First-principles data

Task: estimate the GGA-PBEsol result for monoclinic CrTi4CN4 [C2/m] (remark: not the ground state).
Answer: density of states N(E) averaged over approximately E_F ± 0.4 eV 0.452 states/eV per atom, near-E_F spin polarization 5.53 % and largest on-site spin moment 1.732 μB